First-principles data

formula	space group	functional	remark	result
LaScIn4	#191	SOGGA11	-	volume of the unit cell 161.2 Å³; number of atoms in the cell 6
BiRuO5	#2	r2SCAN+rVV10	-	volume of the unit cell (Z = 2) 175.6 Å³; volume per atom 12.54 Å³
aluminum nitride (AlN)	#216	TM	-	volume of the unit cell (8 atoms) 83.30 Å³
CsIO3	R3m	DFT-HSE06	-	volume of the unit cell (hexagonal axes, 15 atoms) 320.0 Å³; volume per atom 21.33 Å³
Sr2Ca2Mg2P2BiSb	#8	DFT-PBEsol	-	volume of the unit cell 562.7 Å³; number of atoms in the cell 20; volume per atom 28.14 Å³
In3AsSSe2	#31	SevenNet-l3i5 (machine-learned potential)	-	volume of the unit cell 428.2 Å³; number of atoms in the cell 14
manganese ditelluride (MnTe2)	#205	DFT-PBEsol	-	volume of the unit cell 247.2 Å³; number of atoms in the cell 12
gallium(III) selenide (Ga2Se3)	#169	DFT-r2SCAN	-	volume of the unit cell 759.8 Å³; number of formula units Z 6
LaIr4Ga	#191	DFT-r2SCAN	-	volume of the unit cell (12 atoms) 212.5 Å³; volume per atom 17.71 Å³
MgGa2Ge	P4/mmm	DFT-PBEsol	-	volume of the unit cell (Z = 1) 72.02 Å³
copper indium oxide (CuInO2)	#33	DFT-PBE	-	volume of the unit cell (Z = 4) 284.2 Å³
InGaSbAs	#160	DFT-PBE	-	volume of the unit cell (hexagonal axes) 361.2 Å³; number of formula units Z 3; volume per atom 30.10 Å³
Ca5SnSe6	#12	r2SCAN+rVV10	-	volume of the unit cell 627.6 Å³; number of atoms in the cell 24
CsMgScS3	#63	DFT-r2SCAN	-	volume of the unit cell 634.3 Å³; number of formula units Z 4; volume per atom 26.43 Å³
Ga4V2O11	#14	DFT-r2SCAN	-	volume of the unit cell 435.9 Å³; number of atoms in the cell 34
ScZrCu2As3	#11	DFT-r2SCAN	-	volume of the unit cell 253.3 Å³; number of atoms in the cell 14
Cd4HgSe2Te3	Imm2	DFT (LDA)	-	volume of the unit cell 615.9 Å³; number of atoms in the cell 20
Co2PtGe	#119	DFT-r2SCAN	-	volume of the unit cell (Z = 2) 101.0 Å³
ordered Mg0.5Zn0.5Se	#156	DFT-PBEsol	-	volume of the unit cell (4 atoms) 97.02 Å³; volume per atom 24.26 Å³
LaRhF6	#148	AM05	doubtful: it relaxed to a cell whose proportions differ from the given one's by over 8%	volume of the unit cell (hexagonal axes) 364.7 Å³; number of formula units Z 3
Rb2ZnCl4	Pnma	DFT-r2SCAN	-	volume of the unit cell (Z = 4) 858.5 Å³; volume per atom 30.66 Å³
GeSe2	I-42d	PET-OMat-S (machine-learned potential)	-	volume of the unit cell 359.5 Å³; number of atoms in the cell 12; volume per atom 29.96 Å³
NbO	Pm-3m	DFT-r2SCAN	-	volume of the unit cell (6 atoms) 75.01 Å³
MgZnSn2O6	#146	r2SCAN+D3(BJ)	-	volume of the unit cell (hexagonal axes) 337.1 Å³; number of formula units Z 3